Computed values

Calculations on Cu15Fe3Sc16AlTiO38N [P3] with r2SCAN+U yield a net magnetization μ₀M with unconstrained spin directions of 0.00 T and a ΔE = E(FM) − E(lowest order, noncollinear included) of 361 meV per magnetic atom.